Computed values

| formula | symmetry | method | result |
|---|---|---|---|
| Na2PtO2 | Immm | r²SCAN+rVV10 | volume of the unit cell (Z = 2) 129.0 Å³ |
| fergusonite YNbO4 | C2/c | HSE06 | volume of the unit cell (Z = 4) 293.4 Å³ |
| orthorhombic KLaRu2O6 | Amm2 | PBEsol | volume of the unit cell (Z = 2) 240.0 Å³ |
| tetragonal V3O | P42/mnm | r2SCAN | volume of the unit cell (16 atoms) 184.8 Å³ |
| rhombohedral CoAg | R-3m | PBEsol | volume of the unit cell (hexagonal axes, 6 atoms) 82.26 Å³ |
| rhombohedral ScGeSbSe4 | R3m | rVV10 | volume of the unit cell (hexagonal axes) 544.2 Å³; number of formula units Z 3; volume per atom 25.92 Å³ |
| trigonal ordered Ba0.5Sr0.5IrO3 | P3m1 | rVV10 | volume of the unit cell 149.4 Å³; number of atoms in the cell 10 |
| Ni4Ge3Si | P21/m | r2SCAN | volume of the unit cell 207.0 Å³; number of atoms in the cell 16 |
| cubic K2MgGeF6 | Fm-3m | r2SCAN | volume of the unit cell (40 atoms) 586.4 Å³ |
| Ta2Mo16H3Te24 | P-1 | r2SCAN | volume of the unit cell 1116 Å³; number of formula units Z 1; volume per atom 24.79 Å³ |
| monteponite (CdO) | - | MACE-MPA-0 (machine-learned potential) | volume of the unit cell 108.8 Å³; number of formula units Z 4 |
| rhombohedral SrMgPdZn | R3m | AM05 | volume of the unit cell (hexagonal axes) 288.6 Å³; number of atoms in the cell 12 |
| rhombohedral InSbSe2 | R-3m | r2SCAN | volume of the unit cell (hexagonal axes) 326.9 Å³; number of formula units Z 3 |
| Sc4InSeS2 | P2/m | HSE06 | volume of the unit cell 159.2 Å³; number of formula units Z 1; volume per atom 19.90 Å³ |
| beta-BiI | - | r²SCAN+D4 | volume of the unit cell (16 atoms) 663.0 Å³ |
| LiCdBi | F-43m | r²SCAN+rVV10 | volume of the unit cell 310.7 Å³; number of formula units Z 4; volume per atom 25.89 Å³ |